Formula & Space group & System & Functional & Thermoelectric power at 600 K and a carrier density of 1e+18 cm⁻³ [uV/K] & Thermoelectric power at 600 K and a carrier density of 1e+19 cm⁻³ [uV/K] & Thermoelectric power at 600 K and a carrier density of 1e+20 cm⁻³ [uV/K] & Thermoelectric power at 600 K and a carrier density of 1e+21 cm⁻³ [uV/K] \\
\hline
orthorhombic ordered Ba$_{0.75}$Ca$_{0.25}$O & Amm2 & conduction electrons & r2SCAN with spin–orbit coupling & -581 & -385 & -205 & -91 \\
triclinic NbS$_{3}$ & - & conduction electrons & HSE06 with spin–orbit coupling & -605 & -408 & -219 & -72 \\